DFT results

Compound; Symmetry; Case; Functional; Cleavage energy [J/m^2]
Ag2HfCl6; P-31m; sheet, 1 layer; rVV10; 0.23
Zr3S2Se4; #12; ultrathin sheet, 3-layer stack; SevenNet-0+D3(BJ) (machine-learned potential); 0.45